Computed values

Task: estimate the r2SCAN with HSE06 band edges result for the point defect Vac(N) in Al3O3N (R-3m, rhombohedral) (remark: further charges may be stable).
Answer: (3+/2+) CTL above the VBM 1.14 eV, (3+/2+) CTL below the CBM 4.71 eV, (2+/+) CTL above the VBM 1.72 eV, (2+/+) CTL below the CBM 4.13 eV, (+/0) CTL above the VBM 5.21 eV and (+/0) CTL below the CBM 0.64 eV

Q: What does r2SCAN with HSE06 band edges give for the point defect Vac(F) in platinum(IV) fluoride (PtF4) (Fdd2, orthorhombic) (Wyck. 16b, frac. coords. 0.12 0.09 0.78) (remark: further charges may be stable)?
A: The (0/−) CTL above the VBM is 2.81 eV and the (0/−) CTL below the CBM is 0.62 eV.

Task: estimate the r2SCAN with HSE06 band edges result for the point defect Li(Zn) in ordered Hg0.5Zn0.5S (Cm, monoclinic) (site at 0.75 0 0.24, multiplicity 2, Wyckoff letter a) (remark: further charges may be stable).
Answer: (+/−) CTL above the VBM 0.12 eV and (+/−) CTL below the CBM 1.40 eV

Task: estimate the HSE06 hybrid DFT result for the point defect O(i) in rhombohedral barium titanium oxide.
Answer: (+/0) CTL above the VBM 0.91 eV, (+/0) CTL below the CBM 3.29 eV, (0/2−) CTL above the VBM 2.93 eV and (0/2−) CTL below the CBM 1.28 eV

Task: estimate the DD-RSH-CAM result for interstitial H in Ga2SiS (I-42d).
Answer: (+/−) CTL above the VBM 1.39 eV and (+/−) CTL below the CBM 0.73 eV

Q: What does r2SCAN with HSE06 band edges give for the point defect N(O) in Cd2BeO3 (Cmc21, orthorhombic) (Wyck. 8b, frac. coords. 0.14 0.19 0.55)?
A: The (+/0) CTL above the VBM is 0.93 eV, the (+/0) CTL below the CBM is 1.22 eV, the (0/−) CTL above the VBM is 1.66 eV and the (0/−) CTL below the CBM is 0.49 eV.

Q: What does HSE06 hybrid DFT give for La on Ca's site in Ca3InP3 (Pnma) (site 4c at 0.07 0.25 0.1)?
A: The (+/0) CTL above the VBM is 1.66 eV and the (+/0) CTL below the CBM is 0.01 eV.

Q: What does DD-RSH-CAM give for the point defect Pb(Ga) in IGZO (ZnInGaO4) (R3m, rhombohedral) (remark: further charges may be stable)?
A: The (+/0) CTL above the VBM is 3.69 eV, the (+/0) CTL below the CBM is 0.78 eV, the (0/−) CTL above the VBM is 3.83 eV and the (0/−) CTL below the CBM is 0.64 eV.

Q: What does HSE06 hybrid DFT give for the point defect Cl(O) in NZP-type BaZr4(PO4)6 (site (0.07, 0.22, 0.7), multiplicity 18, Wyckoff letter f)?
A: The (+/−) CTL above the VBM is 4.24 eV and the (+/−) CTL below the CBM is 2.19 eV.

Q: What does DD-RSH-CAM give for the point defect S(F) in lithium hexafluoroantimonate(V) (LiSbF6) (R-3, rhombohedral) (remark: further charges may be stable)?
A: The (0/−) CTL above the VBM is 9.35 eV and the (0/−) CTL below the CBM is 3.29 eV.

Task: estimate the DD-RSH-CAM result for the point defect Te(i) in ordered MgTe0.5Se0.5 (Cm, monoclinic).
Answer: (2+/0) CTL above the VBM 1.14 eV and (2+/0) CTL below the CBM 2.61 eV

Q: What does r2SCAN meta-GGA give for the point defect Zn(La) in a-La18.18Si18.18O63.64 (site average) (remark: the same calculation in HSE06 failed its lab check; a learned potential made the glass)?
A: The (0/−) CTL above the VBM is 0.50 eV.

Q: What does r2SCAN with HSE06 band edges give for O vacancy in SrV2O6 (C2/m) (site 4i at 0.02 0 0.68) (remark: further charges may be stable; The perfect crystal gains by a distortion that a defect or a carrier set off in another calculation, so it is probably unstable at 0 K, and these numbers are for the undistorted form)?
A: The (2+/+) CTL above the VBM is 2.17 eV and the (2+/+) CTL below the CBM is 1.83 eV.

Q: What does HSE06 hybrid DFT give for the point defect Ge(Nb) in a-Nb28.57O71.43 (site average) (remark: this method failed its lab check; a learned potential made the glass)?
A: The (0/−) CTL above the VBM is 1.14 eV, the (0/−) CTL below the CBM is 3.17 eV, the (−/3−) CTL above the VBM is 3.88 eV and the (−/3−) CTL below the CBM is 0.44 eV.

Task: estimate the r2SCAN meta-GGA result for the (Ga(As)–S(As)) defect complex in ZB gallium(III) arsenide.
Answer: (+/0) CTL above the VBM 0.05 eV and (0/−) CTL above the VBM 0.31 eV

Task: estimate the r2SCAN+rVV10 with HSE06 band edges result for the point defect C(Sb) in Ba2MgBiSb (Cmc21, orthorhombic).
Answer: (+/0) CTL above the VBM 0.18 eV, (+/0) CTL below the CBM 1.01 eV, (0/−) CTL above the VBM 0.68 eV and (0/−) CTL below the CBM 0.51 eV

Task: estimate the r2SCAN+rVV10 with HSE06 band edges result for the point defect N(Te) in Al2SiTe (I-42d, tetragonal).
Answer: (0/−) CTL above the VBM 0.04 eV and (0/−) CTL below the CBM 1.54 eV

Task: estimate the HSE06 hybrid DFT result for the point defect Si(Ga) in Ag2Ga2Se3S (C2, monoclinic).
Answer: (+/0) CTL above the VBM 1.63 eV and (+/0) CTL below the CBM 0.02 eV

Q: What does HSE06 hybrid DFT give for the point defect Ag(Zn) in wurtzite zinc(II) oxide?
A: The (+/0) CTL above the VBM is 0.34 eV, the (+/0) CTL below the CBM is 2.19 eV, the (0/−) CTL above the VBM is 1.13 eV and the (0/−) CTL below the CBM is 1.39 eV.
When ZnO (P63mc) is measured, the defect level above the valence band is 200 meV (for Ag, acceptor, approximate) and the defect level below the conduction band is 0.23 eV (for Ag, acceptor, Zn site).

Task: estimate the HSE06 hybrid DFT result for the point defect H(i) in strontium orthogermanate (Sr2GeO4) (P21/c, monoclinic).
Answer: (+/−) CTL above the VBM 4.06 eV and (+/−) CTL below the CBM 1.46 eV

Q: What does r2SCAN with HSE06 band edges give for the point defect Vac(S) in MgZnSeS (P3m1, trigonal) (remark: further charges may be stable)?
A: The (2+/0) CTL above the VBM is 2.04 eV and the (2+/0) CTL below the CBM is 0.82 eV.

Q: What does r2SCAN with HSE06 band edges give for the point defect Vac(Ga) in monocalcium gallate (CaGa2O4) (P21/c, monoclinic) (crystallographic site 4e, x/a = 0.3, y/b = 0.1, z/c = 0.89) (remark: further charges may be stable)?
A: The (3+/+) CTL above the VBM is 1.33 eV, the (3+/+) CTL below the CBM is 3.55 eV, the (+/−) CTL above the VBM is 1.84 eV, the (+/−) CTL below the CBM is 3.04 eV, the (−/3−) CTL above the VBM is 2.79 eV and the (−/3−) CTL below the CBM is 2.09 eV.

Q: What does r2SCAN+rVV10 with HSE06 band edges give for N on S's site in MgAl2S4 (R-3m) (site 6c at 0 0 0.12) (remark: further charges may be stable)?
A: The (0/−) CTL above the VBM is 0.61 eV and the (0/−) CTL below the CBM is 2.37 eV.

Q: What does r2SCAN+rVV10 with HSE06 band edges give for the point defect Y(Al) in Ba2YAlSe5 (P-1, triclinic)?
A: The (+/0) CTL above the VBM is 0.35 eV and the (+/0) CTL below the CBM is 2.18 eV.

Task: estimate the HSE06 hybrid DFT result for the point defect C(i) in a-La40O60 (site average) (remark: this method failed its lab check; a learned potential made the glass).
Answer: (2−/3−) CTL above the VBM 3.54 eV, (2−/3−) CTL below the CBM 1.25 eV, (3−/4−) CTL above the VBM 3.66 eV, (3−/4−) CTL below the CBM 1.13 eV, (4+/2+) CTL above the VBM 2.98 eV and (4+/2+) CTL below the CBM 1.81 eV

Task: estimate the r2SCAN with HSE06 band edges result for the point defect Ga(S) in chalcopyrite copper gallium disulfide.
Answer: (+/0) CTL above the VBM 0.99 eV, (+/0) CTL below the CBM 1.16 eV, (0/−) CTL above the VBM 1.59 eV and (0/−) CTL below the CBM 0.56 eV

Q: What does HSE06 hybrid DFT give for the point defect Mg(In) in Ag2InGaTe4 (I-4, tetragonal)?
A: The (0/−) CTL above the VBM is 0.04 eV and the (0/−) CTL below the CBM is 1.09 eV.

Q: What does HSE06 hybrid DFT give for Sn on Bi's site in Bi25GaO39 (P1) (site 1a at 0.25 0.07 0.58)?
A: The (+/−) CTL above the VBM is 1.86 eV and the (+/−) CTL below the CBM is 1.57 eV.

Q: What does DD-RSH-CAM give for interstitial H in ZnTiF6 (R-3)?
A: The (+/0) CTL above the VBM is 7.75 eV and the (0/−) CTL above the VBM is 10.21 eV.

Q: What does r2SCAN meta-GGA give for the point defect Si(Sn) in a-Sn33.33O66.67 (site average) (remark: the same calculation in HSE06 failed its lab check; a learned potential made the glass; only 2 of 6 sites gave a value)?
A: The (0/2−) CTL above the VBM is 2.08 eV.

Q: What does r2SCAN with HSE06 band edges give for the point defect N(Se) in PtGeSe (Pca21, orthorhombic)?
A: The (0/−) CTL above the VBM is 0.42 eV and the (0/−) CTL below the CBM is 0.44 eV.

Q: What does r2SCAN with HSE06 band edges give for the point defect Cl(O) in zinkosite (anhydrous zinc sulfate) (Wyckoff position 4c at (0.13, 0.25, 0.77)) (remark: By its imaginary polar vibration the perfect crystal would distort at 0 K, and these numbers are for the undistorted form)?
A: The (+/−) CTL above the VBM is 3.22 eV and the (+/−) CTL below the CBM is 3.01 eV.